Computed values

Ca4Nb2Se9 (P63/m) was studied in MACE-MPA-0 (machine-learned potential), where its lowest zone-centre optic mode frequency (negative when imaginary) equals -108.5 cm^-1. CaNi2Si2 (I4/mmm) was studied in r²SCAN, where its Tc with μ* = 0.10 equals 0.27 K and its Tc with μ* = 0.16 equals 0.00 K. A statistically disordered mixed crystal of Al0.5Ga1.5Se3 (Cc) was studied in HSE06, where its energy gap E_g from the VBM to the CB valley at k ≈ (0.36, 1, −0.37) equals 2.58 eV and its E_c(k) − E_VBM at zone-boundary k = (0.5, 0.5, −0.5) equals 2.70 eV. Bi3GaO (Pm-3m) was studied in r²SCAN, where its unit-cell parameter a equals 4.966 Å, its ρ_calc equals 9.662 g/cm3 and its average nearest-neighbor distance equals 2.689 Å. Within r²SCAN, ZrAu2 (I4/mmm) is found to have a lowest zone-centre optic mode frequency (negative when imaginary) of 99.32 cm^-1. Rb (I41/amd) was studied in PET-OMat-S (machine-learned potential), where its total energy with respect to the body-centered cubic phase equals 54.33 meV per atom. Within r²SCAN, Ce2NpTaN6 (P21/c) is found to have a Ce 5d PDOS at E_F (states/eV/Ce atom) of 0.028, a Ce 4f PDOS at E_F (states/eV/Ce atom) of 2.84, a Np 6d PDOS at E_F (states/eV/Np atom) of 0.042, a Np 5f PDOS at E_F (states/eV/Np atom) of 0.52, a Ta 5d PDOS at E_F (states/eV/Ta atom) of 0.14 and a N 2p PDOS at E_F (states/eV/N atom) of 0.024. Sc2TeS2 (Immm) was studied in Boltzmann equation in r²SCAN+rVV10, where its off-diagonal share of the lattice thermal conductivity at room temperature from r2SCAN Boltzmann transport equals 2.42 %, its r2SCAN Boltzmann-transport lattice thermal conductivity anisotropy (highest/lowest direction) at room temperature equals 1.59, its lowest directional κ_L at room temperature (r2SCAN, phonon BTE) equals 5.02 W/(m·K), its mean relative spectral width of the phonon modes at room temperature from Boltzmann transport theory at the r²SCAN level equals 3.36 %, its isotropic average of the lattice thermal conductivity tensor at room temperature (Boltzmann transport, r2SCAN meta-GGA) equals 6.59 W/(m·K) and its r²SCAN+rVV10 κ_l,avg at room temperature and grain size d = 20 nm equals 2.87 W/(m·K). Within r²SCAN, NbPd3Pt4 (I4/mmm) is found to have an interband contribution to ε_2 at 3 eV of 20 and an interband contribution to ε_2 at 5 eV of 5.1. Ti3Fe2In (P4/mmm) was studied in r²SCAN, where its μ_0M_s equals 0.11 T and its spin polarization at the Fermi level equals 4 %. Within r²SCAN, CaGa5 (Immm) is found to have a reflectance at a wavelength of 450 nm of 72 %, a reflectance at a wavelength of 550 nm of 75 %, a reflectance at a wavelength of 633 nm of 75 % and a reflectance at a wavelength of 650 nm of 75 %. Within r²SCAN + spin-orbit coupling, CdZn4O5 (I-4m2) (remark: The undoped crystal's own electrons and holes change the coefficient by 10 μV/K or more up to 10¹⁸ per cm³ at 600 K and up to 10¹⁹ at 900 K, and the second set's often at heavier doping and lower temperature too. Those values, of which some even have their sign reversed, hang on the gap, and on giving electrons and holes the same relaxation time. r2SCAN usually makes a gap too narrow. HSE06 gives these bands a gap of 1.88 eV) is found to have a conductivity-to-relaxation-time ratio (undoped, a direction, 600 K) of 0.0084 ×10¹⁸ per Ω m s, a conductivity-to-relaxation-time ratio (undoped, a direction, 900 K) of 0.15 ×10¹⁸ per Ω m s, an undoped electrical conductivity over relaxation time along the c axis at 600 K of 0.0083 ×10¹⁸ per Ω m s and an undoped electrical conductivity over relaxation time along the c axis at 900 K of 0.14 ×10¹⁸ per Ω m s.